According to r2SCAN's bands fitted to HSE06's (with spin-orbit coupling), Mg5CdO6 [C2/m] has an input bandgap (HSE06+SOC) of 4.55 eV.
According to HSE06+BSE, zircon-type hafnium silicate has a lowest direct exciton binding energy of 1.007 eV, an excitation energy of the lowest-lying bright excitonic state of 6.156 eV and a n at 589 nm including e–h interaction of 2.061.
According to r2SCAN, Sr2Bi2O5 [P21/m] has a band center of the strongest IR absorption of 521 cm-1, an IR intensity of the most intense mode of 1599 km/mol, a sum of IR intensities of 5568 km/mol and a largest ωLO among the polar modes of 668 cm-1.
At the r2SCAN level, the complex formed by a silicon dopant on an arsenic site and the gallium vacancy (Si(As)–V(Ga)) in gallium arsenide (GaAs) (remark: Si_As–v_Ga can rearrange into a lower defect; v_Ga can rearrange into a lower defect) shows an E_bind (Si(As)[1-] + V(Ga)[1-] → (Si(As)-V(Ga))[2-], > 0 is attractive) of 0.18 eV and an E_bind (Si(As)[1-] + V(Ga)[2-] → (Si(As)-V(Ga))[3-], > 0 is attractive) of -0.35 eV.
According to r2SCAN+rVV10, Ba2SrZn2Ge2 [R-3m] has a Fermi-level DOS projected onto Ba 5d orbitals (per eV per Ba atom) of 0.87, a Fermi-level DOS projected onto Sr 4d orbitals (per eV per Sr atom) of 0.33, a Fermi-level DOS projected onto Zn 3d orbitals (per eV per Zn atom) of 0.003, a Fermi-level DOS projected onto Ge 4s orbitals (per eV per Ge atom) of 0.003 and a Fermi-level DOS projected onto Ge 4p orbitals (per eV per Ge atom) of 0.087.
According to r2SCAN and r2SCAN+rVV10, bismuth disulfide (BiS2) [P21] has a refractive index for polarisation parallel to the b-axis of 3.386, a refractive index for light polarized along z of 3.402 and a refractive index for polarisation parallel to the a-axis of 3.625.
At the GAM level, alpha-quartz silica [P3221] (+1.5% [0001] uniaxial strain) shows an elastic strain energy of 0.610 meV per atom and a uniaxial stress (+ tensile, − compressive) of 1.512 GPa.
According to r2SCAN and r2SCAN+rVV10, SnH5C2PO3 [Cc] has an electronic part of the relative permittivity (εel) of 2.96, an ionic dielectric constant ε_ion of 2.79, an index of refraction (n) of 1.72, a Δn of 0.056, a sub-bandgap reflectance of 0.070 and an electronic polarisability of 12.5 Å³ per formula unit.
At the r2SCAN level, Ba3Sr4O7 [Immm] shows a B/G of 1.79, a longitudinal sound velocity of 5.13 km/s, a shear-wave speed cs of 2.90 km/s, a Debye velocity of 3.23 km/s, a ΘD of 360 K and a theoretical minimum κL of 0.86 W/m·K.
At the r2SCAN+U level, LaCr(PO4)2 [P-3] shows a stiffness coefficient c15 of -2.8 GPa.
At the r2SCAN+rVV10 level, C6H7O2P [Pna21] shows a B0 of 12 GPa.
According to r2SCAN, SrAg2F8 [I422] has an electron Fröhlich coupling constant of 8.03, an αh of 7.03 and an averaged LO-phonon energy ELO of 34 meV.
According to HSE06, Ba2Cd2As3 [C2/m] has a calculated energy band gap of 0.66 eV.
According to r2SCAN, PdAgAu6 [P4/mmm] has a mean imaginary dielectric constant ε₂ due to interband transitions at wavelengths of 800 to 2500 nm of 16.
According to PET-OMat-S (machine-learned potential), NaLi2BiI6 [R3] (-1.5% biaxial strain in the (0001) plane) has a volume of 36.1 Å^3/atom.
At the r2SCANh level, Mg2Ga2(CN2)5 [P-1] shows a static dielectric constant ε0 of 7.5.
According to HSE06, Y2WMo [P4mm] (remark: doubtful: it includes the strain energy of another functional's geometry) has a formation enthalpy of 0.27 eV/atom.
At the PBEsol level, the (11-20) surface of Sc4Pt2AuAg [R-3m] (11.7 Å film) shows a DOS within ~0.2 eV of EF of 0.755 states/eV per atom.
At the HSE06 level, Fr2GeB4O9 [C2] shows a calculated smallest direct band-gap energy Eg,dir of 5.81 eV, a calculated band-gap energy (incl. SOC) of 5.79 eV and a calculated lowest direct bandgap including spin-orbit interaction of 5.81 eV.
At the r2SCAN+rVV10 level, P63/mmc Ru(10-11) on P63mc AlN(11-20) shows a minimum distance across the interface d_min of 2.08 Å and an interfacial dipole of 0.874 eV.
According to r2SCAN+rVV10, CsNBr [P-3m1] has an avg. Bader vol. (Cs) of 40.0 Å3, an avg. Bader vol. (N) of 18.8 Å3 and an avg. Bader vol. (Br) of 46.7 Å3.
At the r2SCAN shifted to the HSE06 gap level, Cs2K3PuO6 [C2/m] shows a long-wavelength index of refraction of 1.86, an electronic part of the relative permittivity (εel) of 3.47, an index of refraction at 589 nm of 1.93, a birefringence in the long-wavelength limit of 0.013, a Δn at 589 nm of 0.020 and a Vd of 15.
At the r2SCAN+rVV10 level, AgZnBSe3 [I-42d] shows a volumetric mass density of 5.80 g cm⁻³, a decomposition energy ΔEd (compound minus competing phases) of 72 meV per atom and an E_coh per atom of 3.53 eV/atom.
At the r2SCAN level, Sr2Pb2DyCu3O8 [P4/mmm] shows an AFM transition temperature TN with 4f local moments omitted of 232 K, a magnetic ordering temperature in the mean-field approximation with 4f moments omitted of 394 K, a Curie–Weiss temperature excluding 4f moments of -329 K, a magnon band width of 463 meV, a highest magnon speed of 140 km/s and a lowest magnon velocity of 3.7 km/s.